formula & symmetry & case & method & remark & result \\
\hline
Ag4CdSi2S7 & Cc & - & r²SCAN + spin-orbit coupling & - & intrinsic S at T = 900 K (DOS scattering model) -939 μV/K \\
NiAs-type AlAs & - & (0001) plane strained biaxially by -2.4% & r2SCAN meta-GGA & - & DOS near EF (about ±0.2 eV) 0.195 states/eV per atom; average vF 6.137 10⁵ m/s; direction-averaged in-plane stress σip (positive for tension) -4.331 GPa \\
monoclinic Ag5In2 & C2/c, monoclinic & - & r2SCAN meta-GGA & - & average QTAIM atomic volume of Ag 18.5 Å³; average QTAIM atomic volume of In 19.7 Å³ \\
monoclinic Sr2V2O7 & C2/m, monoclinic & - & r2SCAN meta-GGA & - & Sr-projected mean phonon frequency 132 cm^-1; V-projected mean phonon frequency 418 cm^-1; O-projected mean phonon frequency 415 cm^-1 \\
MgPdZn & Cmcm & - & r2SCAN meta-GGA & - & V/N 16.5 Å³/atom \\
tetragonal CaCu2Al9 & I4_1/amd, tetragonal & - & r2SCAN meta-GGA & - & orbital-resolved DOS at EF for Ca 3d (eV⁻¹ per Ca atom) 0.34; orbital-resolved DOS at EF for Cu 3d (eV⁻¹ per Cu atom) 0.10; orbital-resolved DOS at EF for Al 3p (eV⁻¹ per Al atom) 0.26 \\
orthorhombic HfRhP & Pnma, orthorhombic & - & r2SCAN meta-GGA & - & elastic modulus c11 311 GPa; elastic modulus c12 175 GPa; elastic modulus c13 143 GPa; elastic modulus c22 336 GPa; elastic modulus c23 154 GPa; elastic modulus c33 389 GPa \\
rhombohedral Pt2S3 & R-3m, rhombohedral & - & optB86b-vdW & - & heat of formation -0.37 eV/atom \\
triclinic C14H16N8O4Pt & P-1, triclinic & - & r²SCAN+rVV10 & - & Pugh's ratio B/G 2.46; P-wave velocity VP 3.06 km s⁻¹; transverse speed of sound 1.57 km s⁻¹; Debye-averaged speed of sound 1.76 km s⁻¹; Debye characteristic temperature 244 K; amorphous limit of the lattice thermal conductivity 0.75 W/m-K \\
monoclinic C6H6CuN8O4 & P2_1/c, monoclinic & (001)-oriented surface, outermost layer N (out of ON2), subsurface N, CH, ON (out of ON2) and N, from the bulk band edges & r²SCAN+rVV10 & - & CBM depth below vacuum 5.20 eV \\
trigonal LiMnGaF6 & P-31c, trigonal & - & r²SCAN+U & - & Néel transition temperature 1.8 K; molecular-field ordering temperature 2.4 K; Curie–Weiss θ -3.0 K; magnon bandwidth 0.28 meV; largest spin-wave velocity 0.19 km s⁻¹; velocity of the slowest spin waves 0.12 km s⁻¹ \\
tetragonal ZnLaSn & I4/mmm, tetragonal & - & HISS & doubtful: the average over energy may be far from the value at the Fermi level itself, and can even change the other way & DOS near EF (about ±0.2 eV) 0.326 states/eV per atom \\